First-principles data

Compound & Symmetry & Theory & Total magnetic moment per formula unit [μB] \\
\hline
Tl3LuCd4Zn6Mn2Sc2S18 & P-3m1 & DFT (r2SCAN) & 0.00 \\